First-principles data

When ZrPtSe3Te [P3m1] is calculated with r²SCAN+rVV10, the unit cell volume (Z = 1) is 149.4 Å³ and the volume per atom is 24.91 Å³.

We ran r²SCAN on the scandium ruthenium platinum silicide Sc15Ru8Pt8Si [F-43m] and found that its unit cell volume (128 atoms) is 2116 Å³.

When Ag5Au2 [C2/m] is calculated with EAM (force field), the unit cell volume is 238.1 Å³ and the number of formula units Z is 2.

When Sc2AsSe [P63/mmc] is calculated with GGA-PBEsol, the unit cell volume is 159.4 Å³ and the number of atoms in the cell is 8.

We ran GGA-PBEsol on LaCu2Al2 intermetallic [I4/mmm] and found that its unit cell volume is 182.0 Å³ and its number of formula units Z is 2.

We ran MACE-MPA-0 (machine-learned potential) on In4BiSb3 [P-43m] and found that its unit cell volume (Z = 1) is 295.1 Å³.

When ZrTiS3Se [Cm] is calculated with rVV10, the unit cell volume is 265.7 Å³ and the number of formula units Z is 2.

We ran WC on Rb2CdF2Cl2 [I4/mmm] and found that its unit cell volume (14 atoms) is 329.2 Å³ and its volume per atom is 23.52 Å³.

We ran PET-MAD-S 1.6 (machine-learned potential) on WSi4C5 [P3m1] and found that its unit cell volume (Z = 1) is 107.8 Å³.

We ran r²SCAN on D03 Fe3Ni and found that its unit cell volume is 185.2 Å³ and its number of formula units Z is 4.

When the sodium lithium niobium oxide Na3LiNb4O12 [C2] is calculated with r²SCAN+D3(BJ)-ATM, the unit cell volume is 533.0 Å³ and the number of formula units Z is 2.

When AlB2-type magnesium diboride [P6/mmm] is calculated with r²SCAN, the unit cell volume (Z = 1) is 28.64 Å³.